Simulation summary

PBEsol gives Hf₂PtNiSi₂ (No. 160) (cell parameters taken from Ti₂PtNiSi₂) a calculated E_g of 0.9 eV.
PBEsol gives Mn2PdAu3 (Cmmm) a calculated E_g of 0.0 eV.
PBEsol+DMFT predicts that HfPtNiZn (No. 44) has a calculated E_g of 0.0 eV.
HSE03 gives a (112̄0) slab of GaAl₂BP₄ (No. 156) (7.4-Å-thick slab) a calculated E_g of 2.0 eV.
HSE06 predicts that CdAg₄As₂ (No. 166) (cell parameters taken from MgAg₄As₂) has a calculated E_g of 0.0 eV.
HSE06 predicts that Ba3Si6O9N4 (P3) has a calculated E_g of 6.0 eV.
PBEsol gives TaRu₅Si₄ (No. 123) (+1.5% (110) biaxial strain, out-of-plane dimension fixed) a calculated E_g of 0.0 eV.
r2SCAN predicts that Li₂NpPuN₄ (No. 119) has a calculated E_g of 0.2 eV.
LDA predicts that Ca₃Mg (No. 194) has a calculated E_g of 0.0 eV.
HSE06 predicts that LiRuF₅ (No. 15) has a calculated E_g of 2.7 eV.
HISS gives AlBNP (No. 25) (+2.4% strain along [001], no Poisson relaxation) a calculated E_g of 0.0 eV.
HSE06 predicts that Li₂Ba₂CeO₅ (No. 12) has a calculated E_g of 4.0 eV.
HSE03 predicts that CoCuO4 (I41md) (at 4 GPa) has a calculated E_g of 0.0 eV.
LDA gives Cu₄N (No. 221) (cell parameters taken from Co₄N) a calculated E_g of 0.0 eV.
r2SCAN gives LaCu5Au7 (Imm2) a calculated E_g of 0.0 eV.
HSEsol gives Gd₃S₂F₄ (No. 139) (+3% uniaxial strain parallel to [001]) a calculated E_g of 0.0 eV.
HSE06 gives CoAl₂SO₈ (No. 65) (biaxial ε_∥ = -0.8%, (001) plane) a calculated E_g of 1.8 eV.
HSE12 gives ReFe (No. 51) (cell parameters taken from MnFe) a calculated E_g of 0.0 eV.
r2SCAN gives Nb₂Mn₃Ge (No. 194) a calculated E_g of 0.0 eV.
EV93 predicts that Sr3Ta2O8 (R-3m) has a calculated E_g of 5.0 eV.
r2SCAN+rVV10 gives LiInTe (No. 166) a calculated E_g of 0.3 eV.
HSE06 predicts that Hg₂OCl (No. 15) has a calculated E_g of 2.8 eV.
HSE06 gives C₁₃SbN₂H₁₁Br₂ (No. 8) a calculated E_g of 2.9 eV.
LDA (VWN) predicts that HfTaAg (No. 129) has a calculated E_g of 0.0 eV.